Calculated properties

## Ta2V0.25Fe0.75O6 [P42/mnm], disordered solid solution
r²SCAN+U results
formation energy: -2.91 eV/atom

## LuIrSi [Pnma]
r²SCAN results
reflectivity for light of wavelength 450 nm: 44 %
reflectivity for light of wavelength 550 nm: 41 %
reflectivity for light of wavelength 633 nm: 42 %
reflectivity for light of wavelength 650 nm: 43 %

## RbNp(AsO4)2 [R-3]
r²SCAN results
distance to the convex hull: 11 meV atom⁻¹
energy of cohesion: 4.82 eV/atom
D_calc: 4.75 g/cm³
ΔHf (incl. SOC): -2.012 eV/atom

## CoPaTe2 [R3m]
r²SCAN+rVV10 results
mh (∥ ab): 5.8 mₑ
m*h,∥c: 24 mₑ

## Pt7Cu/6H-SiC(000-1) Schottky contact
r²SCAN results
interfacial energy: -0.09 J/m²

## AgMg2AlS4 [I-42m], at a temperature of 300 K
r²SCAN results
median free path of the heat carriers: 29 nm
median vg (heat carriers): 2.3 km s⁻¹
median phonon lifetime (heat-carrying modes): 15 ps

## CaMg9Al3 [C2/m]
r²SCAN results
ε1 at 633 nm: -27
imaginary permittivity ε″ at 633 nm: 20

## LaNi4Zn [F-43m]
r²SCAN results
average atomic basin volume of lanthanum from Bader analysis: 18.3 Å3
average atomic basin volume of nickel from Bader analysis: 13.3 Å3
average atomic basin volume of zinc from Bader analysis: 14.4 Å3